- MoRh$_{2}$Al$_{3}$ (space group P4/mmm, No. 123): optPBE-vdW unit cell volume (Z = 1) 85.20 Å³, volume per atom 14.20 Å³
- Hf2ZrGeO8 (space group P2): r2SCAN unit cell volume 157.0 Å³, number of formula units Z 1
- α-stannous pyrophosphate: MACE-MPA-0 (machine-learned potential) unit cell volume (Z = 2) 362.8 Å³, volume per atom 16.49 Å³
- Sc2Rh2TeS (space group P-4m2): PBEsol unit cell volume (6 atoms) 111.2 Å³
- Zr2PdBi3 (space group P-4m2): HSE06 unit cell volume 143.6 Å³, number of formula units Z 1
- β-molybdenum ditelluride: r²SCAN+rVV10 unit cell volume (Z = 4) 313.3 Å³
- Mg7CdO8 (space group P4/mmm): HSE06 unit cell volume 158.6 Å³, number of atoms in the cell 16
- Mg$_{3}$ZnO$_{2}$S$_{2}$ (space group C2, No. 5): HISS unit cell volume 255.1 Å³, number of formula units Z 2
- TaV$_{3}$Nb$_{2}$Ru$_{2}$ (space group Fmmm, No. 69): PBEsol unit cell volume (32 atoms) 469.7 Å³
- CsLiGeF$_{6}$ (space group P312, No. 149): r2SCAN unit cell volume (9 atoms) 150.3 Å³
- chalcopyrite silver aluminum telluride: LDA unit cell volume 463.4 Å³, number of atoms in the cell 16, volume per atom 28.96 Å³
- manganese(II) chloride (MnCl$_{2}$) (space group I-42d, No. 122): r2SCAN unit cell volume 332.4 Å³, number of atoms in the cell 12
- MgCdSi$_{2}$As$_{4}$ (space group I-4, No. 82): WC unit cell volume 383.8 Å³, number of formula units Z 2, volume per atom 23.99 Å³
- AgAuAl2S4 (space group I-4): PBEsol unit cell volume (16 atoms) 328.6 Å³, volume per atom 20.54 Å³
- Ag$_{2}$NiSn (space group Pm, No. 6): PBEsol unit cell volume 130.5 Å³, number of formula units Z 2, volume per atom 16.31 Å³
- rhombohedral ZnIn2S4 (space group R3m): PET-OMAD-S+D3(BJ) (machine-learned potential) unit cell volume (hexagonal axes) 455.5 Å³, number of atoms in the cell 21